Computed values

linear response in r2SCAN run on Nb4SiC3 MAX phase finished: total EPC strength = 0.82
linear response in r2SCAN run on orthorhombic AlZn2Cu3 (#65) finished: total EPC strength = 0.27
linear response in r2SCAN run on monoclinic Sc6N5 (#12) finished: total EPC strength = 0.18